1. C₁₂H₁₀Br₄Hg₂N₄ (P1̄), electron transport: r²SCAN + spin-orbit coupling (S²σ/τ)_max at T = 300 K 6.3 ×10¹⁰ W/(m K² s), (S²σ/τ)_max at T = 600 K 6.7 ×10¹⁰ W/(m K² s), (S²σ/τ)_max at T = 900 K 5.5 ×10¹⁰ W/(m K² s)
2. CdZn4Te4S (Imm2), electrons: HSE06 + spin-orbit coupling maximum PF/τ at 600 K with a Seebeck coefficient of at least 100 μV/K in magnitude 3.9 ×10¹⁰ W/(m K² s), maximum PF/τ at 900 K with a Seebeck coefficient of at least 100 μV/K in magnitude 7.5 ×10¹⁰ W/(m K² s)
3. LaInO3 (Imma), holes: r²SCAN + spin-orbit coupling maximum PF/τ at 300 K with a Seebeck coefficient of at least 100 μV/K in magnitude 17 ×10¹⁰ W/(m K² s)
4. AgCuCdSiSe₄ (I4̄), p-type carriers: HSE06 + spin-orbit coupling (S²σ/τ)_max at T = 300 K 19 ×10¹⁰ W/(m K² s), (S²σ/τ)_max at T = 600 K 50 ×10¹⁰ W/(m K² s), (S²σ/τ)_max at T = 900 K 73 ×10¹⁰ W/(m K² s)
5. ordered Sr₀.₅Ca₀.₅O₂ (C2/m), p-type carriers: r²SCAN + spin-orbit coupling (S²σ/τ)_max at T = 300 K 23 ×10¹⁰ W/(m K² s), (S²σ/τ)_max at T = 600 K 43 ×10¹⁰ W/(m K² s), (S²σ/τ)_max at T = 900 K 52 ×10¹⁰ W/(m K² s)
6. SrBi₂O₄ (R3̄m), electron transport: HSE06 + spin-orbit coupling (S²σ/τ)_max at T = 300 K 19 ×10¹⁰ W/(m K² s), (S²σ/τ)_max at T = 600 K 36 ×10¹⁰ W/(m K² s), (S²σ/τ)_max at T = 900 K 46 ×10¹⁰ W/(m K² s)
7. zinc-blende CdSe (F-43m), holes: r²SCAN + spin-orbit coupling (remark: The undoped crystal's own electrons and holes change the coefficient by 10 μV/K or more up to 10¹⁸ per cm³ at 900 K, and the second set's often at heavier doping and lower temperature too. Those values hang on the gap, and on giving electrons and holes the same relaxation time. r2SCAN usually makes a gap too narrow. HSE06 gives these bands a gap of 1.39 eV) (S²σ/τ)_max at T = 300 K 6.9 ×10¹⁰ W/(m K² s), (S²σ/τ)_max at T = 600 K 26 ×10¹⁰ W/(m K² s), (S²σ/τ)_max at T = 900 K 54 ×10¹⁰ W/(m K² s)
8. Pd5GaP (P4/mmm), holes: r²SCAN + spin-orbit coupling (remark: The undoped crystal's own electrons and holes change the coefficient by 10 μV/K or more up to 10²⁰ per cm³ at 300 K, up to 10²¹ at 600 K and up to 10²¹ at 900 K, and the second set's often at heavier doping and lower temperature too. Those values, of which some even have their sign reversed, hang on the overlap, and on giving electrons and holes the same relaxation time. r2SCAN can close a real gap) (S²σ/τ)_max at T = 300 K 4e-05 ×10¹⁰ W/(m K² s), (S²σ/τ)_max at T = 600 K 0.12 ×10¹⁰ W/(m K² s), (S²σ/τ)_max at T = 900 K 0.69 ×10¹⁰ W/(m K² s)
9. AgInTeSe (I2₁2₁2₁), p-type carriers: r²SCAN + spin-orbit coupling (remark: The undoped crystal's own electrons and holes change the coefficient by 10 μV/K or more up to 10¹⁸ per cm³ at 600 K and up to 10¹⁹ at 900 K, and the second set's often at heavier doping and lower temperature too. Those values, of which some even have their sign reversed, hang on the gap, and on giving electrons and holes the same relaxation time. r2SCAN usually makes a gap too narrow. HSE06 gives these bands a gap of 0.81 eV) (S²σ/τ)_max at T = 300 K 5.9 ×10¹⁰ W/(m K² s), (S²σ/τ)_max at T = 600 K 18 ×10¹⁰ W/(m K² s), (S²σ/τ)_max at T = 900 K 33 ×10¹⁰ W/(m K² s)
10. Bi₃(TeO₆)(BO₃) (P6₃), electron transport: HSE06 + spin-orbit coupling (S²σ/τ)_max at T = 300 K 6.5 ×10¹⁰ W/(m K² s), (S²σ/τ)_max at T = 600 K 14 ×10¹⁰ W/(m K² s), (S²σ/τ)_max at T = 900 K 19 ×10¹⁰ W/(m K² s)
11. BaCaAs2 (P-6m2), holes: r²SCAN + spin-orbit coupling (remark: The undoped crystal's own electrons and holes change the coefficient by 10 μV/K or more up to 10¹⁸ per cm³ at 300 K, up to 10¹⁹ at 600 K and up to 10²⁰ at 900 K, and the second set's often at heavier doping and lower temperature too. Those values, of which some even have their sign reversed, hang on the gap, and on giving electrons and holes the same relaxation time. r2SCAN usually makes a gap too narrow. HSE06 gives these bands a gap of 0.44 eV) (S²σ/τ)_max at T = 300 K 4.1 ×10¹⁰ W/(m K² s), (S²σ/τ)_max at T = 600 K 15 ×10¹⁰ W/(m K² s), (S²σ/τ)_max at T = 900 K 30 ×10¹⁰ W/(m K² s)
12. Cu₂InAlTe₄ (I4̄), p-type carriers: HSE06 + spin-orbit coupling (S²σ/τ)_max at T = 300 K 5.5 ×10¹⁰ W/(m K² s), (S²σ/τ)_max at T = 600 K 18 ×10¹⁰ W/(m K² s), (S²σ/τ)_max at T = 900 K 35 ×10¹⁰ W/(m K² s)
13. dimagnesium tricarbide (C2/m), p-type carriers: r²SCAN + spin-orbit coupling maximum PF/τ at 300 K with a Seebeck coefficient of at least 100 μV/K in magnitude 9.4 ×10¹⁰ W/(m K² s)
14. CuGeON (Pmc21), holes: HSE06 + spin-orbit coupling (S²σ/τ)_max at T = 300 K 8.1 ×10¹⁰ W/(m K² s), (S²σ/τ)_max at T = 600 K 17 ×10¹⁰ W/(m K² s), (S²σ/τ)_max at T = 900 K 25 ×10¹⁰ W/(m K² s)
15. pyrite-type nickel diarsenide, p-type carriers: r²SCAN + spin-orbit coupling (remark: The undoped crystal's own electrons and holes change the coefficient by 10 μV/K or more up to 10²¹ per cm³ at 300 K, up to 10²¹ at 600 K and up to 10²¹ at 900 K, and the second set's often at heavier doping and lower temperature too. Those values hang on the overlap, and on giving electrons and holes the same relaxation time. r2SCAN can close a real gap. HSE06 gives these bands no gap) (S²σ/τ)_max at T = 300 K 13 ×10¹⁰ W/(m K² s), (S²σ/τ)_max at T = 600 K 33 ×10¹⁰ W/(m K² s), (S²σ/τ)_max at T = 900 K 42 ×10¹⁰ W/(m K² s)
16. AgCd2InSe4 (I-42m), electrons: r²SCAN + spin-orbit coupling (remark: The undoped crystal's own electrons and holes change the coefficient by 10 μV/K or more up to 10¹⁸ per cm³ at 900 K, and the second set's often at heavier doping and lower temperature too. Those values hang on the gap, and on giving electrons and holes the same relaxation time. r2SCAN usually makes a gap too narrow. HSE06 gives these bands a gap of 1.13 eV) (S²σ/τ)_max at T = 300 K 1.1 ×10¹⁰ W/(m K² s), (S²σ/τ)_max at T = 600 K 3.0 ×10¹⁰ W/(m K² s), (S²σ/τ)_max at T = 900 K 5.6 ×10¹⁰ W/(m K² s)
17. thallium(I) orthovanadate (Imm2), p-type carriers: HSE06 + spin-orbit coupling (S²σ/τ)_max at T = 300 K 12 ×10¹⁰ W/(m K² s), (S²σ/τ)_max at T = 600 K 34 ×10¹⁰ W/(m K² s), (S²σ/τ)_max at T = 900 K 48 ×10¹⁰ W/(m K² s)
18. MgPd₂PtO₆ (Cmmm), electron transport: r²SCAN + spin-orbit coupling (remark: The undoped crystal's own electrons and holes change the coefficient by 10 μV/K or more up to 10²⁰ per cm³ at 300 K, up to 10²¹ at 600 K and up to 10²¹ at 900 K, and the second set's often at heavier doping and lower temperature too. Those values, of which some even have their sign reversed, hang on the gap, and on giving electrons and holes the same relaxation time. r2SCAN usually makes a gap too narrow. HSE06 gives these bands a gap of 0.32 eV) maximum PF/τ at 300 K with a Seebeck coefficient of at least 100 μV/K in magnitude 9.5 ×10¹⁰ W/(m K² s)
19. calcium metastannate (R3̄), p-type carriers: r²SCAN + spin-orbit coupling (S²σ/τ)_max at T = 300 K 40 ×10¹⁰ W/(m K² s), (S²σ/τ)_max at T = 600 K 41 ×10¹⁰ W/(m K² s), (S²σ/τ)_max at T = 900 K 39 ×10¹⁰ W/(m K² s)
20. pseudobrookite Ga₂TiO₅, p-type carriers: r²SCAN + spin-orbit coupling (S²σ/τ)_max at T = 300 K 16 ×10¹⁰ W/(m K² s), (S²σ/τ)_max at T = 600 K 36 ×10¹⁰ W/(m K² s), (S²σ/τ)_max at T = 900 K 48 ×10¹⁰ W/(m K² s)
21. Cd₂OS (I4̄2d), electron transport: r²SCAN + spin-orbit coupling (remark: The undoped crystal's own electrons and holes change the coefficient by 10 μV/K or more up to 10¹⁸ per cm³ at 900 K, and the second set's often at heavier doping and lower temperature too. Those values hang on the gap, and on giving electrons and holes the same relaxation time. r2SCAN usually makes a gap too narrow. HSE06 gives these bands a gap of 1.33 eV) (S²σ/τ)_max at T = 300 K 1.3 ×10¹⁰ W/(m K² s), (S²σ/τ)_max at T = 600 K 3.6 ×10¹⁰ W/(m K² s), (S²σ/τ)_max at T = 900 K 6.6 ×10¹⁰ W/(m K² s)
22. beta-tin(II) tetraborate, p-type carriers: r²SCAN + spin-orbit coupling (S²σ/τ)_max at T = 300 K 5.7 ×10¹⁰ W/(m K² s), (S²σ/τ)_max at T = 600 K 19 ×10¹⁰ W/(m K² s), (S²σ/τ)_max at T = 900 K 32 ×10¹⁰ W/(m K² s)
23. A-type Y2O3 (P-3m1), electrons: r²SCAN + spin-orbit coupling maximum PF/τ at 600 K with a Seebeck coefficient of at least 100 μV/K in magnitude 22 ×10¹⁰ W/(m K² s)
24. cubic pyrochlore bismuth pyrotitanate, p-type carriers: r²SCAN + spin-orbit coupling (S²σ/τ)_max at T = 300 K 36 ×10¹⁰ W/(m K² s), (S²σ/τ)_max at T = 600 K 41 ×10¹⁰ W/(m K² s), (S²σ/τ)_max at T = 900 K 44 ×10¹⁰ W/(m K² s)
25. LaBN₂ (P1̄), p-type carriers: r²SCAN + spin-orbit coupling (S²σ/τ)_max at T = 300 K 11 ×10¹⁰ W/(m K² s), (S²σ/τ)_max at T = 600 K 17 ×10¹⁰ W/(m K² s), (S²σ/τ)_max at T = 900 K 20 ×10¹⁰ W/(m K² s)
26. Ba₂SrO₃ (Immm), p-type carriers: r²SCAN + spin-orbit coupling (S²σ/τ)_max at T = 300 K 38 ×10¹⁰ W/(m K² s), (S²σ/τ)_max at T = 600 K 62 ×10¹⁰ W/(m K² s), (S²σ/τ)_max at T = 900 K 82 ×10¹⁰ W/(m K² s)
27. K₂ZnTe₂ (Ibam), electron transport: HSE06 + spin-orbit coupling (S²σ/τ)_max at T = 300 K 7.4 ×10¹⁰ W/(m K² s), (S²σ/τ)_max at T = 600 K 21 ×10¹⁰ W/(m K² s), (S²σ/τ)_max at T = 900 K 33 ×10¹⁰ W/(m K² s)
28. ZnAl2TeSe3 (P1), electrons: HSE06 + spin-orbit coupling (S²σ/τ)_max at T = 300 K 7.4 ×10¹⁰ W/(m K² s), (S²σ/τ)_max at T = 600 K 28 ×10¹⁰ W/(m K² s), (S²σ/τ)_max at T = 900 K 56 ×10¹⁰ W/(m K² s)
29. Sr₄Sn₄O₁₁ (P1), electron transport: HSE06 + spin-orbit coupling (S²σ/τ)_max at T = 300 K 13 ×10¹⁰ W/(m K² s), (S²σ/τ)_max at T = 600 K 31 ×10¹⁰ W/(m K² s), (S²σ/τ)_max at T = 900 K 41 ×10¹⁰ W/(m K² s)
30. Zn₂InAsO₆ (C2/c), electron transport: r²SCAN + spin-orbit coupling (S²σ/τ)_max at T = 300 K 2.0 ×10¹⁰ W/(m K² s), (S²σ/τ)_max at T = 600 K 5.5 ×10¹⁰ W/(m K² s), (S²σ/τ)_max at T = 900 K 9.9 ×10¹⁰ W/(m K² s)
31. Mg₂Te₃O₈ (C2/c), electron transport: HSE06 + spin-orbit coupling (S²σ/τ)_max at T = 300 K 17 ×10¹⁰ W/(m K² s), (S²σ/τ)_max at T = 600 K 27 ×10¹⁰ W/(m K² s), (S²σ/τ)_max at T = 900 K 30 ×10¹⁰ W/(m K² s)
32. kesterite Ag2ZnGeS4 (I-4), holes: HSE06 + spin-orbit coupling (S²σ/τ)_max at T = 300 K 21 ×10¹⁰ W/(m K² s), (S²σ/τ)_max at T = 600 K 45 ×10¹⁰ W/(m K² s), (S²σ/τ)_max at T = 900 K 56 ×10¹⁰ W/(m K² s)